First-principles data

[DFT-HSE06] α-germanium(IV) nitride, interstitial nitrogen (N_i) (remark: further charges may be stable): transition level ε(+/3+) measured from the VBM = 0.97 eV, transition level ε(+/3+) measured down from the CBM = 2.82 eV, transition level ε(-/+) measured from the VBM = 2.43 eV, transition level ε(-/+) measured down from the CBM = 1.37 eV, transition level ε(3-/-) measured from the VBM = 3.38 eV, transition level ε(3-/-) measured down from the CBM = 0.41 eV
[DFT-HSE06] barium zinc pyrophosphate (BaZnP2O7) (P-1, No. 2), missing oxygen atom (v_O), on the 2i (0.07, 0.89, 0.3) site: transition level ε(0/2+) measured from the VBM = 3.11 eV, transition level ε(0/2+) measured down from the CBM = 3.40 eV, transition level ε(-/0) measured from the VBM = 6.29 eV, transition level ε(-/0) measured down from the CBM = 0.22 eV, transition level ε(2-/-) measured from the VBM = 6.30 eV, transition level ε(2-/-) measured down from the CBM = 0.20 eV
[DFT-HSE06] double perovskite La2MgGeO6, antisite magnesium on the lanthanum sublattice (Mg_La): transition level ε(-/+) measured from the VBM = 1.04 eV, transition level ε(-/+) measured down from the CBM = 4.95 eV
[r2SCAN with HSE06 band edges] BeZnGe2As4 (I-4, No. 82), aluminum at the beryllium position (Al_Be): transition level ε(0/+) measured from the VBM = 1.28 eV, transition level ε(0/+) measured down from the CBM = 0.02 eV
[DFT-HSE06] a-Ti0.3333O0.6667, gallium at the titanium position (Ga_Ti), site-to-site average (remark: this method failed its lab check; a learned potential made the glass; the carrier often lies away from the defect): transition level ε(3-/-) measured from the VBM = 3.67 eV, transition level ε(3-/-) measured down from the CBM = 0.57 eV
[DFT-r2SCAN] a-Al0.25Hf0.125O0.625, interstitial chlorine atom (Cl_i), site-to-site average (remark: the same calculation in HSE06 failed its lab check; a learned potential made the glass): transition level ε(0/+) measured from the VBM = 0.75 eV, transition level ε(-/0) measured from the VBM = 0.64 eV, transition level ε(-/+) measured from the VBM = 0.70 eV
[DD-RSH-CAM] tetragonal bismuthyl chloride (P4/nmm, No. 129), antisite oxygen on the chlorine sublattice (O_Cl): transition level ε(-/0) measured from the VBM = 1.71 eV, transition level ε(-/0) measured down from the CBM = 2.35 eV
[DFT-HSE06] ZnGa2S4 (P-42m), Zn on Ga's site (remark: further charges may be stable): transition level ε(-/0) measured from the VBM = 0.43 eV, transition level ε(-/0) measured down from the CBM = 2.75 eV
[DFT-HSE06] Th3P4-type hafnium(IV) nitride, phosphorus at the nitrogen position (P_N): transition level ε(0/2+) measured from the VBM = 0.55 eV, transition level ε(0/2+) measured down from the CBM = 1.39 eV
[DFT-r2SCAN] h-boron nitride, missing nitrogen atom (v_N): transition level ε(0/+) measured from the VBM = 2.74 eV, transition level ε(-/0) measured from the VBM = 3.75 eV
[DD-RSH-CAM] strontium thioaluminate (SrAl2S4) (Fddd, No. 70), interstitial aluminum (Al_i): transition level ε(+/3+) measured from the VBM = 2.17 eV, transition level ε(+/3+) measured down from the CBM = 3.55 eV, transition level ε(-/+) measured from the VBM = 3.79 eV, transition level ε(-/+) measured down from the CBM = 1.93 eV, transition level ε(2-/-) measured from the VBM = 5.56 eV, transition level ε(2-/-) measured down from the CBM = 0.16 eV
[DD-RSH-CAM] K-phase YSiO2N (C2/c, No. 15), antisite oxygen on the nitrogen sublattice (O_N), 8f lattice site located at 0.1, 0.34, 0.12 (remark: By its imaginary polar vibration the perfect crystal would distort at 0 K, and these numbers are for the undistorted form): transition level ε(-/+) measured from the VBM = 5.66 eV, transition level ε(-/+) measured down from the CBM = 1.45 eV
[DFT-HSE06] ordered ZnGe0.5Si0.5P2 (I-4, No. 82), aluminum at the silicon position (Al_Si): transition level ε(-/0) measured from the VBM = 0.04 eV, transition level ε(-/0) measured down from the CBM = 1.85 eV
[DFT-HSE06] CdZn2S3 (Cc, No. 9), interstitial sulfur (S_i): transition level ε(0/+) measured from the VBM = 0.55 eV, transition level ε(0/+) measured down from the CBM = 2.27 eV
[DD-RSH-CAM] PbIBr (Pnma), Tm on Pb's site (remark: 4f levels left out): transition level ε(-/+) measured from the VBM = 3.11 eV, transition level ε(-/+) measured down from the CBM = 0.52 eV
[DD-RSH-CAM] Ag2CdSnSe2S2 (Fmm2), S vacancy (remark: further charges may be stable): transition level ε(0/2+) measured from the VBM = 0.37 eV, transition level ε(0/2+) measured down from the CBM = 0.85 eV